Within PBEsol, harmonic, SrTh2N2F4 in I4/mmm is found to have a PBEsol first phonon gap edge ratio (upper/lower, 1 if gapless) of 1, a PBEsol zero-point energy of 48.0 meV per atom, a S_vib (298 K, PBEsol) of 232.2 J/(mol K) and a PBEsol harmonic phonon heat capacity CV at 298 K of 192.6 J/(mol K).
Within harmonic phonons (r2SCAN, with PBEsol+U's Born charges), triclinic Li3FeMoO5 in No. 1 is found to have a vibrational contribution to the entropy at 298 K using the r²SCAN functional of 157 J/(mol K), a r2SCAN frequency of the softest cell-doubling mode (imaginary shown as negative) of 79 1/cm, an ω_max(Γ) (r2SCAN, no LO-TO splitting) of 713 1/cm, a r²SCAN mean phonon frequency of 380 1/cm, a zero-point energy EZP from r2SCAN phonons of 70.6 meV per atom and a wavenumber of the largest imaginary mode at the r²SCAN level (written as negative, 0 if absent) of 0 1/cm.
cubic K2SiF6 in No. 225 was studied in r2SCAN+rVV10, harmonic, where its band-edge frequency ratio f_upper/f_lower of the first phononic bandgap calculated with r2SCAN (1 if no gap exists) equals 1.34, its zero-point energy EZP from r2SCAN phonons equals 60.2 meV per atom and its vibrational contribution to the entropy at 298 K using the r²SCAN functional equals 217.8 J/(mol K). Experimentally, it has a standard entropy of 225.9 J/(mol K) (298 K).
half-Heusler MgNiSb was studied in PBEsol, where its wavenumber of the lowest-lying optical phonon at the Brillouin zone centre (negative if imaginary) equals 178.1 1/cm, its average linear CTE at 300 K equals 13.15 ppm/°C, its Grüneisen constant γ at 300 K equals 1.697, its Cp at 300 K equals 72.30 J/(mol K) and its entropy (298.15 K) equals 95.01 J/(mol K).
tetragonal Na2PbSiO5 in No. 129 was studied in PET-MAD, harmonic (on a structure that the potential relaxed and DFT didn't), where its MLIP ratio of the top to the bottom of the first phonon gap (1 if gapless) equals 1.03, its MLIP zero-point energy E_ZPE equals 68.7 meV per atom, its MLIP vibrational entropy S_vib at 298 K equals 184.5 J/(mol K) and its constant-volume heat capacity CV at 298 K (MLIP, harmonic approximation) equals 169.2 J/(mol K).
Within PET-OMAD-S (machine-learned potential), AlB2-type MgB2 in No. 191 is found to have an average linear CTE at 300 K of 5.210 ppm/°C, a Grüneisen constant γ at 300 K of 0.832, a Cp at 300 K of 48.00 J/(mol K) and an entropy (298.15 K) of 33.93 J/(mol K). When it is measured, the linear thermal expansion coefficient is 8.1 10⁻⁶/K, the heat capacity is 11.43 cal/(mol K) (293 K) and the standard entropy is 8.6 cal/(mol K) (298 K).
Within PBEsol, cubic Hf4CN3 in No. 221 is found to have an average linear CTE at 300 K of 5.822 ppm/°C, a Grüneisen constant γ at 300 K of 1.766, a Cp at 300 K of 157.52 J/(mol K) and an entropy (298.15 K) of 167.68 J/(mol K).
hexagonal SrHF in No. 189 was studied in r2SCAN, quasi-harmonic to first order, at constant pressure, where its heat capacity at constant pressure at 300 K (r2SCAN) equals 57.3 J/(mol K).
tetragonal Al3As2Sb in No. 119 was studied in PBEsol, where its wavenumber of the lowest-lying optical phonon at the Brillouin zone centre (negative if imaginary) equals 67.17 1/cm, its average linear CTE at 300 K equals 4.019 ppm/°C, its Grüneisen constant γ at 300 K equals 0.524, its Cp at 300 K equals 134.46 J/(mol K) and its entropy (298.15 K) equals 178.26 J/(mol K).
Within PBEsol+DMFT at 600 K with a fixed double counting, tetragonal Ti5SiSb2 in No. 140 (double counting: fixed, kelvin: 600) is found to have a magnetic-ion share of the DMFT DOS at the gap edge where that share is smaller (0 if gapless or if a wide band sets the gap) of 0.0 % and an electronic heat capacity coefficient by DMFT of 20.0 mJ/(mol K²).
Within PBEsol, harmonic, at constant volume, orthorhombic GdNiZnGa3 in No. 63 is found to have a PBEsol harmonic phonon heat capacity CV at 298 K of 142.8 J/(mol K).
Within a learned potential, harmonic, on a structure that the potential relaxed and DFT didn't, NiHgIn4 in Cmmm is found to have a MLIP ratio of the top to the bottom of the first phonon gap (1 if gapless) of 1.14, a MLIP zero-point energy E_ZPE of 18.7 meV per atom and a MLIP vibrational entropy S_vib at 298 K of 290.4 J/(mol K).
Within LDA, rock salt CsH (remark: doubtful) is found to have an average linear CTE at 300 K of 23.98 ppm/°C, a Grüneisen constant γ at 300 K of 0.748, a Cp at 300 K of 39.34 J/(mol K) and an entropy (298.15 K) of 70.66 J/(mol K). When it is measured, the heat capacity is 40.6 J/(mol K) (298 K).
rhombohedral Mg2NF in No. 166 was studied in PET-MAD, harmonic (on a structure that the potential relaxed and DFT didn't), where its MLIP ratio of the top to the bottom of the first phonon gap (1 if gapless) equals 1, its MLIP zero-point energy E_ZPE equals 63.1 meV per atom, its MLIP vibrational entropy S_vib at 298 K equals 82.8 J/(mol K) and its constant-volume heat capacity CV at 298 K (MLIP, harmonic approximation) equals 78.0 J/(mol K).
defect chalcopyrite HgAl2Se4 in No. 82 was studied in PBEsol, where its wavenumber of the lowest-lying optical phonon at the Brillouin zone centre (negative if imaginary) equals 50.05 1/cm, its average linear CTE at 300 K equals 8.820 ppm/°C, its Grüneisen constant γ at 300 K equals 0.640, its Cp at 300 K equals 161.84 J/(mol K) and its entropy (298.15 K) equals 255.15 J/(mol K).
Within PET-OMAD-S (machine-learned potential), full-Heusler LiIrGa2 (at 9 GPa) is found to have a wavenumber of the lowest-lying optical phonon at the Brillouin zone centre (negative if imaginary) of 173.8 1/cm, an average linear CTE at 300 K of 10.38 ppm/°C, a Grüneisen constant γ at 300 K of 1.828, a Cp at 300 K of 91.16 J/(mol K) and an entropy (298.15 K) of 120.84 J/(mol K).
Within r2SCAN+U, quasi-harmonic to first order, at constant pressure, Li2MnTeO6 in P-31c is found to have a heat capacity at constant pressure at 300 K (r2SCAN+U) of 181 J/(mol K).
tetragonal Li4NpO5 in No. 87 was studied in PBEsol, harmonic, at constant volume, where its PBEsol harmonic phonon heat capacity CV at 298 K equals 198 J/(mol K).
GdIrBeH2 in P63/mmc (element: H) was studied in a learned potential, harmonic, on a structure that the potential relaxed and DFT didn't, where its MLIP ratio of the top to the bottom of the first phonon gap (1 if gapless) equals 2.71, its MLIP zero-point energy E_ZPE equals 114.3 meV per atom, its MLIP vibrational entropy S_vib at 298 K equals 103.0 J/(mol K), its average vibrational frequency of H from a machine-learning potential equals 1222 1/cm and its single-axis rms vibrational amplitude of hydrogen at 298 K with a machine learning interatomic potential equals 0.141 Å.
Within a learned potential, quasi-harmonic to first order, at constant pressure, on a structure that the potential relaxed and DFT didn't, MgNb2Ni3P3 in Pnma is found to have a Cp at 300 K (MLIP) of 201.6 J/(mol K).
tetragonal Ti2MoGe2 in No. 127 (element: Ge) was studied in PBEsol, harmonic, where its PBEsol first phonon gap edge ratio (upper/lower, 1 if gapless) equals 1, its PBEsol zero-point energy equals 39.7 meV per atom, its S_vib (298 K, PBEsol) equals 136.0 J/(mol K), its average Ge vibrational frequency (PBEsol) equals 214 1/cm, its germanium mean force constant ⟨F⟩ calculated with PBEsol equals 220 N/m and its PBEsol rms displacement of Ge along one axis at 0 K equals 0.0355 Å.
orthorhombic K4CuO2Br in No. 65 was studied in a learned potential, harmonic, on a structure that the potential relaxed and DFT didn't, where its MLIP ratio of the top to the bottom of the first phonon gap (1 if gapless) equals 1.86, its MLIP zero-point energy E_ZPE equals 32.6 meV per atom and its MLIP vibrational entropy S_vib at 298 K equals 287.2 J/(mol K).
tetragonal CaRh2Si2 in No. 139 was studied in PBEsol, harmonic, at constant volume, where its PBEsol harmonic phonon heat capacity CV at 298 K equals 110.5 J/(mol K).
tetragonal Zr2TaC3 in No. 139 was studied in PET-OMAD-S (machine-learned potential), where its wavenumber of the lowest-lying optical phonon at the Brillouin zone centre (negative if imaginary) equals 152.6 1/cm, its average linear CTE at 300 K equals 6.590 ppm/°C, its Grüneisen constant γ at 300 K equals 1.813, its Cp at 300 K equals 112.44 J/(mol K) and its entropy (298.15 K) equals 110.34 J/(mol K).
hexagonal LuCo3B2 in No. 191 was studied in PBEsol, where its average linear CTE at 300 K equals 7.431 ppm/°C, its Grüneisen constant γ at 300 K equals 1.555, its Cp at 300 K equals 126.54 J/(mol K) and its entropy (298.15 K) equals 138.54 J/(mol K).
tetragonal RuCuAl2 in No. 123 was studied in PBEsol, where its wavenumber of the lowest-lying optical phonon at the Brillouin zone centre (negative if imaginary) equals 145.0 1/cm, its average linear CTE at 300 K equals 10.40 ppm/°C, its Grüneisen constant γ at 300 K equals 1.863, its Cp at 300 K equals 91.56 J/(mol K) and its entropy (298.15 K) equals 104.96 J/(mol K).
rhombohedral LiNO3 in No. 167 was studied in PET-OMAD-S (machine-learned potential), where its entropy (298.15 K) equals 82.20 J/(mol K). In experiments on LiNO3 (R-3c), the standard entropy is 88.7 J/(mol K) (hexagonal, 298 K).
KPb2SbTe4 in C2/m was studied in a learned potential, harmonic, at constant volume, on a structure that the potential relaxed and DFT didn't, where its constant-volume heat capacity CV at 298 K (MLIP, harmonic approximation) equals 196.8 J/(mol K).
Within PBEsol, tetragonal Ga2AlN3 in No. 119 is found to have a wavenumber of the lowest-lying optical phonon at the Brillouin zone centre (negative if imaginary) of 172.8 1/cm, an average linear CTE at 300 K of 3.615 ppm/°C, a Grüneisen constant γ at 300 K of 0.823, a Cp at 300 K of 101.82 J/(mol K) and an entropy (298.15 K) of 86.28 J/(mol K).
ReIrSi2 in P21 was studied in a learned potential, quasi-harmonic to first order, at constant pressure, on a structure that the potential relaxed and DFT didn't, where its Cp at 300 K (MLIP) equals 87.6 J/(mol K).
orthorhombic Ca3In2P4 in No. 58 was studied in a learned potential, harmonic, at constant volume, on a structure that the potential relaxed and DFT didn't, where its constant-volume heat capacity CV at 298 K (MLIP, harmonic approximation) equals 206.1 J/(mol K).
sulvanite Cu3NbS4 in P-43m was studied in PBEsol, where its wavenumber of the lowest-lying optical phonon at the Brillouin zone centre (negative if imaginary) equals 91.71 1/cm, its average linear CTE at 300 K equals 11.60 ppm/°C, its Grüneisen constant γ at 300 K equals 0.853, its Cp at 300 K equals 180.72 J/(mol K) and its entropy (298.15 K) equals 235.12 J/(mol K).